Calculated properties

Formula	Space group	Case	Theory	Remark	Result	experimental value
amorphous IGTO (Sn:Ga:In = 37:35:28)	-	-	r2SCAN+rVV10	a learned potential made the glass	300 K min. thermal conductivity (Cahill-Pohl) 0.95 W/mK; high-T Cahill-Watson-Pohl minimum thermal conductivity 1.1 W/mK; compressional wave velocity 5.15 km/s; S-wave velocity 2.58 km/s	-
Ca2Ni2Zn	Immm	-	r²SCAN	-	bulk elastic modulus 65 GPa	-
monoclinic Cs2KInI4	P2/m, #10	-	r2SCAN+rVV10	-	ΔHf -1.41 eV/atom	-
hexagonal PrZn3P3	P63/mmc, #194	-	vdW-DF2	-	DOS near EF (about ±0.4 eV) 0.669 states/eV per atom; electron spin polarization in an energy window around EF 93.32 %; highest spin moment of any atom 1.932 Bohr magnetons	-
K3Ba6SbAs2O3	C2/m	-	HSE	-	theoretical band gap 0.99 eV	-
tetragonal Ba2HfO4	I4/mmm, #139	neutral O vacancy (VO), Wyckoff 4e, x = 0, y = 0, z = 0.16, oxygen-rich growth conditions	r²SCAN	-	E_f (unrelaxed) 6.83 eV; total magnetic moment change ΔM 0.0 Bohr magnetons	-
orthorhombic ordered Mg0.5Zn0.5Se	Pmn21, #31	-	r2SCAN+rVV10	-	bulk elastic modulus 58 GPa	-
Al2Si2P3Br3	-	two-dimensional crystal	GW (G₀W₀@r2SCAN)	-	theoretical band gap 4.25 eV	-
orthorhombic Ti5MnPt6	Immm, #71	-	r²SCAN	-	Mn spin moment magnitude (with SOC) 3.89 Bohr magnetons; net spin magnetisation including spin-orbit coupling 0.60 μB per formula unit	-
orthorhombic Sr3GaAs3	Cmce, #64	-	r2SCAN+rVV10	-	energy above hull (E_hull) 0.0 meV per atom; cohesive energy 3.81 eV/atom; density 4.66 g/cm³	Sr3GaAs3 (orthorhombic): density = 4.63 g/cm³ (200 K, X-ray density)
triclinic CeSe4Cl6	P-1, #2	-	r2SCAN+rVV10	-	electron density-of-states effective mass 24 m_0; electron effective density of states (Nc) at 300 K 2.9e+21 per cm³; energy separation between the two lowest conduction bands 0.03 eV; effective mass of holes 3.3 m_0; hole DOS mass mdh 4.4 m_0; VB effective density of states at 300 K 2.3e+20 per cm³	-
orthorhombic Ca2Au4ZnGaIn2	C222, #21	at the lattice parameters of Ba2Au4ZnGaIn2	MACE-MPA-0 (machine-learned potential)	without LO-TO splitting	highest Γ-point phonon frequency 138 cm-1	-
orthorhombic Hf2Ti3Sn	Fmmm, #69	-	r²SCAN	-	electron count per formula unit in the interstitial region 0.07	-
orthorhombic ordered Ba0.2Sr0.8S	Immm, #71	-	r2SCAN + spin-orbit coupling	-	ΔSO 0.12 eV; hole-band spin splitting 0.00 meV; k-linear spin-splitting coefficient of the valence band 0.00 eV Å; magnitude of the conduction-band spin splitting 0.00 meV; conduction-band spin-splitting coefficient α 0.00 eV Å	-
hexagonal Sr6GaN5	P63/mcm, #193	-	r²SCAN	-	average linear coefficient of thermal expansion (CTE) at 1000 K 13.4 10⁻⁶/K	-
tetragonal ferrous sulfide	-	at a temperature of 600 K	r2SCAN+rVV10	-	median free path of the heat carriers 17 nm; median group velocity of heat-carrying phonons 2.8 km/s; median lifetime of heat-carrying phonons 6.0 ps	-
rhombohedral Sb2Se2S(0001) surface	R-3m, #166	Se termination above Sb, from the bulk band edges	HSE	-	E_vac − E_VBM 5.18 eV	-
monoclinic Ca2PaP3	C2/m, #12	-	r2SCAN shifted to the HSE06 gap	-	theoretical onset energy in excess of the band gap Eg 0.33 eV; direct absorption edge (α = 10 μm⁻¹) 1.90 eV; α at 589 nm (direct transitions only) 30 per μm; ideal solar conversion efficiency of a 0.5 micron thick PV cell without phonon-assisted absorption 22.3 %	-
tetragonal NaPuWO4(SeO4)	I-4, #82	-	r²SCAN	-	hole effective mass mh* in the (001) plane 16 m_0	-
tetragonal In7As5Sb2	I-4m2, #119	-	r²SCAN	-	a-axis length 4.418 Å; lattice parameter c 43.54 Å	-
monoclinic Zn2SnTe2Se2	P2, #3	under an applied pressure of 2 GPa	GGA-PBEsol	-	lowest q = 0 optical phonon frequency ν_opt (minus sign if imaginary) 47.47 cm-1	-
rhombohedral LiAlGe2Si7As2	R3m, #160	-	r²SCAN	-	ΔHf -0.15 eV/atom	-
ZnVO3	Cmcm	P substituting for O (4-fold site), 1 in 18	GGA-PBEsol	-	substitution energy 4.67 eV	-
monoclinic In2Ga2STe2Se	Pm, #6	-	PET-MAD-S 1.6+D3(BJ) (machine-learned potential)	-	V/N 29.1 Å3/atom	-